compound & space group & case & method & remark & result \\
\hline
Sn6Rh7Y4 & No. 229 & - & DFT (r2SCAN) & - & real permittivity ε′ at 633 nm -1.3; imaginary permittivity ε″ at 633 nm 26 \\
Ca4PBr5 & No. 12 & - & r²SCAN+rVV10 shifted to the HSE06 gap & - & E_onset (direct absorption, α = 1/μm) 2.91 eV; calculated energy difference ΔE (absorption onset minus band gap) 0.03 eV; E_onset (direct absorption, α = 10/μm) 3.76 eV; direct optical absorption coefficient α at λ = 589 nm 0.00 per μm; photovoltaic efficiency limit of a 0.5 μm film from direct optical transitions 5.3 % \\
Pt5Sc4Y & No. 123 & - & DFT (r2SCAN) & - & unscreened plasma energy of the conduction electrons 5.75 eV; smallest principal Drude plasma energy ħω_p 2.93 eV; lowest plasmon energy 12.15 eV; plasmonic FOM (−Re ε/Im ε) at 633 nm 0.79; solar absorptance of an opaque sample 35 %; daylight transmittance of a 10 nm film 49 % \\
TcPaFeO6 & No. 163 & - & r²SCAN+U & - & energy above the hull (EAH) 151 meV/atom; volumetric mass density 7.40 g/cc; ΔHf (incl. SOC) -2.460 eV per atom \\
AgZnMgSrSi2 & No. 8 & - & hybrid DFT (HSE06) & doubtful: it includes the strain energy of another functional's geometry & E_mix (ref. SrMgAg2Si2 and SrMgZn2Si2, both P-3m1) 12.70 meV/atom \\
Mn9Mg4O13 & No. 160 & - & hybrid DFT (HSE06) & - & highest Mn on-site moment magnitude within atom-centered spheres 4.27 μ_B \\
Zn2GdPrAs2O2 & No. 99 & - & DFT (r2SCAN) & - & V/N 18.2 Å³ per atom \\
Mo2W3Nb4 & No. 164 & - & DFT (PBEsol) & - & frequency of the lowest Γ-point optical mode (negative values denote imaginary frequencies) 109.2 cm⁻¹; phonon contribution to the basal-plane electrical resistivity at 300 K 4.364 μΩ-cm; 300 K lattice-scattering resistivity along c 5.335 μΩ-cm; total EPC strength λ 0.226; electronic mean free path at T = 300 K 18.44 nm \\
Fe3CrSc2 & No. 194 & - & DFT (r2SCAN) & - & formation energy from the elements -0.04 eV per atom \\
Bi2Sr2Ba2S & No. 139 & - & hybrid DFT (HSE06) & - & calculated minimum direct band gap 1.17 eV; calculated electronic band gap Eg with SOC included 0.59 eV; calculated SOC-corrected minimum direct gap 0.62 eV \\
PuThO4 & No. 166 & - & DFT (r2SCAN) & - & mh* (ab plane) 9.9 m_0; hole effective mass along c 5.4 m_0 \\
Pt3Mg2Si2 & No. 160 & - & DFT (r2SCAN) & - & wavelength of the reflectance dip 400 nm; dip reflectance 34 % \\
PbSrTeO6 & No. 149 & - & TASK & - & hole eff. mass (directional harmonic avg.) 4.813 m_0 \\
MoSnSe4 & No. 8 & two-dimensional structure, 1 layer & DFT (r2SCAN) & - & average DOS within approximately ±0.2 eV of the Fermi level 0.342 states/eV per atom \\
HfTe2O6 & No. 14 & - & r²SCAN+rVV10 & - & volumetric mass density 5.46 g/cc; signed distance to the hull of all other phases (positive above) 67 meV/atom \\
HfTi2Ni2Pd2As4 & Pm & - & HSE06 with spin–orbit coupling & - & thermoelectric power of the undoped crystal along its lowest-resistivity direction at 300 K -12 μV/K; thermoelectric power of the undoped crystal along its lowest-resistivity direction at 600 K 11 μV/K; thermoelectric power of the undoped crystal along its lowest-resistivity direction at 900 K 32 μV/K; thermoelectric power of the undoped crystal along its second-best conducting axis at 300 K -14 μV/K; thermoelectric power of the undoped crystal along its second-best conducting axis at 600 K -38 μV/K; thermoelectric power of the undoped crystal along its second-best conducting axis at 900 K -47 μV/K \\